DFT results

gallium germanide GaGe2 (I41/amd) / G0W0 from r²SCAN / hot-electron lifetime at 2 eV (G0W0): 10.4 fs / λ_IMFP of electrons at an energy of 2 eV (G0W0): 6.4 nm / λ_IMFP of electrons at an energy of 5 eV (G0W0): 2.2 nm / τh at 2 eV (G₀W₀): 2.9 fs / inelastic mean free path (IMFP) of 2 eV holes from G₀W₀: 1.8 nm
intermetallic YSc3 (Cmcm), start: r²SCAN / G0W0 from r²SCAN / hot-electron lifetime at 2 eV (G0W0): 3.0 fs / λ_IMFP of electrons at an energy of 2 eV (G0W0): 0.4 nm / τh at 2 eV (G₀W₀): 1.3 fs / inelastic mean free path (IMFP) of 2 eV holes from G₀W₀: 0.7 nm / λ_IMFP of electrons at an energy of 5 eV (G0W0): 0.2 nm
intermetallic Cu4Sn (R-3m), start: r²SCAN / G0W0 from r²SCAN / hot-electron lifetime at 2 eV (G0W0): 24.2 fs / λ_IMFP of electrons at an energy of 2 eV (G0W0): 20.9 nm / τh at 2 eV (G₀W₀): 26.3 fs / inelastic mean free path (IMFP) of 2 eV holes from G₀W₀: 7.1 nm / λ_IMFP of electrons at an energy of 5 eV (G0W0): 4.7 nm
Pt2Au4Zn (I4/mmm) / G0W0 from r²SCAN / hot-electron lifetime at 2 eV (G0W0): 12.7 fs / λ_IMFP of electrons at an energy of 2 eV (G0W0): 15.8 nm / λ_IMFP of electrons at an energy of 5 eV (G0W0): 3.2 nm / τh at 2 eV (G₀W₀): 8.5 fs / inelastic mean free path (IMFP) of 2 eV holes from G₀W₀: 2.4 nm